| crystal | space group | theory | result |
|---|---|---|---|
| CdLi$_2$S$_2$ | Pna2$_1$ | r2SCAN+rVV10 | unit cell volume (20 atoms) 373.6 Å³ |
| BaPdZn6 | P4/mmm | r²SCAN | volume of the conventional unit cell 159.1 Å³; number of formula units Z 1 |